Calculated properties

Formula & Space group & Functional & Static powder d$_{eff}$ [pm/V] & Static SHG d$_{max}$ (parallel polarizations) [pm/V] \\
\hline
trigonal bismuth telluroiodide & P3m1, #156 & r²SCAN, static, by perturbation theory & 74.44 & 110.90 \\
tetragonal P$_{4}$SiSr$_{2}$ & I$\bar{4}$2d, #122 & r²SCAN, static, by perturbation theory & 9.16 & 12.52 \\
tetragonal BaS$_{2}$Se & P$\bar{4}$2$_{1}$m, #113 & r²SCAN, static, by perturbation theory & 1.39 & 1.90 \\
triclinic B$_{2}$HLiO$_{4}$ & P1, #1 & r²SCAN, static, by perturbation theory & 0.89 & 1.30 \\
InAlAs2 & R3m & r²SCAN, static, by perturbation theory & 47.58 & 83.91 \\